Computed values

Y2Sc2GeBiTe2 (space group P2/m) | r2SCAN+SOC | density of states within about 0.4 eV of the Fermi energy 0.355 states/eV per atom | E_mix (ref. Sc4GeBiTe2 and Y4GeBiTe2, both P2/m) 39.76 meV atom⁻¹
lanthanum iron vanadium oxide La2FeVO6 (space group P-1) | r2SCAN+U | atomic volume 12.2 Å³/atom
Mg2SnGeP4 (space group I-4) | DFT (r2SCAN) | largest linear electro-optic coefficient 3.43 pm/V | maximum electro-optic figure of merit n³r 81.5 pm/V | largest electro-optic n³r normalised to the permittivity along the field 7.65 pm/V
CoPt6Cu (space group P4/mmm) | DFT (r2SCAN) | B_0 244 GPa
TiAuGa (space group P63/mmc) | DFT (r2SCAN) | formation energy per atom -0.48 eV/atom
hafnium zirconium nitride HfZr5N5 (space group C2/m) | DFT (r2SCAN) (remark: metallic, and in good metals electrons carry most of the heat) | electronic thermal conductivity from the Wiedemann–Franz law at room temperature 19 W/(m·K) | B/G ratio 1.89 | v_l 6.99 km s⁻¹ | sound velocity v_T (shear mode) 3.89 km s⁻¹ | v_m 4.34 km s⁻¹ | Debye temperature 548 K | glass limit of κ_lat 1.5 W/(m·K)
YRh6As4 (space group P-6m2) | DFT (r2SCAN) | DOS at E_F 0.49 per eV per atom
ordered Mg0.5Zn0.5Hf2 (space group P4/mmm) | DFT (r2SCAN) | plasma frequency ω_p 3.52 eV | RMS Fermi velocity 3.65 ×10⁵ m/s | λ × ρ_0 15.5 ×10⁻¹⁶ Ω m² | lowest Drude plasma frequency 2.66 eV | Drude plasma energy (maximum over directions) 3.88 eV | ρλ along the most favorable axis 12.8 ×10⁻¹⁶ Ω m²
InGa2AsSb2 (space group P3m1), -3.6% biaxial strain in the (0001) plane, other dimensions held | DFT (r2SCAN) | density of states within about 0.2 eV of the Fermi energy 0.051 states/eV per atom | ΔE vs. the undeformed cell 31.98 meV atom⁻¹ | ⟨σ_∥⟩ (tension positive) -5.349 GPa
lutetium tungsten oxide LuWO4 (space group Cmmm) | DFT (PBEsol) | formation energy per atom -2.65 eV/atom
Ag2GaAlTe4 (space group I-4), N on Te's site | r2SCAN+rVV10 with HSE06 band edges | (0/−1) defect level above the top of the valence band 0.05 eV | (0/−1) defect level below the bottom of the conduction band 1.59 eV
TiCoGa2 (space group Cmcm), (001) surface, 9.2 Å film | DFT (r2SCAN) | mean nearest-neighbour (NN) spacing 2.412 angstrom | geometric slab thickness excluding atomic radii 8.598 angstrom | shortest nearest-neighbor distance 2.356 angstrom